DFT results

Crystal & Symmetry & Case & Functional & Surface ionization potential [eV] \\
\hline
ZnSO4·H2O & C2/c & (010) surface, ending in 2 O over 2 H, from the bulk band edges & r²SCAN & 8.50 \\
monoclinic Ag₂PO₃F & C2/c & (0 0 1) surface plane, terminated by half a plane of Ag, with F beneath, from the bulk band edges & HSE & 7.49 \\
tetragonal Li₂BaSiTe₄ & I4̄2m & (1 0 0) surface plane, 7.5 Å slab & LDA & 5.77 \\
trigonal Cs₂HfF₆ & P3̄m1 & (0001) surface plane, Cs-terminated, with 3 F beneath, from the bulk band edges & HSE & 9.37 \\
rhombohedral ZnAlAsS & R3m & (112̄0) surface plane & r2SCAN+rVV10 & 5.75 \\
Ag3SnP7 & P21/m & (010) surface, ending in half a plane of AgSnP over Ag, from the bulk band edges & HSE & 4.86 \\
monoclinic C₄H₆O₇Sr & P2₁ & (0 0 1) surface plane, terminated by H (out of HO), with half a plane of O, H, Sr, half a plane of O, O (out of HO) and O beneath, from the bulk band edges & HSE & 6.63 \\
La8Cu3O16 & P1 & (010) surface, ending in 2 O over La, from the bulk band edges & HSE & 5.30 \\